r2SCAN predicts that FeRuIrGa in F4̄3m has a magnetic moment per atom of 1.05 Bohr magnetons per atom. r²SCAN+rVV10 predicts that L12 AgAu3 in Pm-3m has a mass density of 16.95 g/cm³, an energy relative to competing phases of -11 meV per atom, an energy of cohesion of 3.71 eV atom⁻¹ and an electronic density of states at the Fermi level N(EF) of 0.26 per eV per atom. r²SCAN+U gives BaPuCl₅ in C2/c an occupation n_5p per Ba atom of 6.0, a VBM-referenced center of mass of the occupied Ba 5p partial DOS of -12.19 eV, an occupation n_6d per Pu atom of 1.7, an occupation n_5f per Pu atom of 5.2, a VBM-referenced center of mass of the occupied Pu 5f partial DOS of -0.61 eV and an occupation n_3p per Cl atom of 5.5. r2SCAN gives Ba₂Ge in Pnma (T = 600 K) a phonon frequency below which 50% of the heat is carried for a grain size of 100 nm of 29 cm-1 and a phonon frequency below which 90% of the heat is carried for a grain size of 100 nm of 87 cm-1. r2SCAN gives Nb₄AsP₃ in C2 (+0.75% biaxial strain parallel to (001)) a longest P–X distance (X = first-shell neighbor) of 2.595 Å and an ε⊥ (normal to the (001) plane) of -0.320 %. r²SCAN+rVV10 predicts that C₁₀H₅F₃N₄S in P1̄ has a hole mass along an axis tilted 21° from [011] of 2.1 m₀, a hole mass along an axis tilted 9° from [11̄1] of 5.2 m₀ and a hole mass along an axis tilted 21° from [101̄] of 9.2 m₀. r2SCAN predicts that Sc₃PdGa₅ in P6̄2m has an occupation n_3d per Sc atom of 1.8, an occupied Sc 3d band center relative to the Fermi level of -2.02 eV, an occupation n_4d per Pd atom of 9.2, an occupied Pd 4d band center relative to the Fermi level of -4.02 eV, an occupation n_4s per Ga atom of 1.0 and an occupied Ga 4s band center relative to the Fermi level of -7.21 eV. PBEsol predicts that PdFe₂Te₄ in C2/m (↑↓↑↓ spin order) (remark: doubtful) has a total energy with respect to the ferromagnetically initialised state of 28.46 meV per Fe atom.